First-principles data

PBEsol run on CdHg3Mg4S2Se6 (Cm) finished: cell volume V = 850.6 Å³, number of formula units Z = 2, volume per atom = 26.58 Å³
HISS run on Li2GaF5 (P4/mmm) finished: cell volume V (8 atoms) = 109.2 Å³
r2SCAN run on La6VO12 (R-3) finished: cell volume V (hexagonal axes) = 896.0 Å³, number of formula units Z = 3
r2SCAN run on Nb3Fe2Pd (P4/mmm) (remark: doubtful: the cells may be in different spin or electronic states, so their differences needn't come from the stated change) finished: cell volume V = 91.14 Å³, number of atoms in the cell = 6
PBEsol run on Rb2MgZnF6 (P4/mmm) finished: cell volume V = 136.2 Å³, number of formula units Z = 1
HSE06 run on Mo3Pt4Co (Cmm2) finished: cell volume V = 233.5 Å³, number of formula units Z = 2, volume per atom = 14.59 Å³
r2SCAN run on La3Y3Ir2 (P2_1/m) finished: cell volume V (16 atoms) = 473.8 Å³
r2SCAN run on Nb6Fe2CuNi (Fmm2) finished: cell volume V = 630.6 Å³, number of atoms in the cell = 40